AlN (space group P42/mnm), at 600 K by DFT-r2SCAN → median free path (heat carriers) 84 nm, median speed (heat carriers) 5.9 km/s, median lifetime (heat carriers) 13 ps
LuCoIn₅ (space group P4/mmm) by MACE-MPA-0 (machine-learned potential) → bulk modulus 70 GPa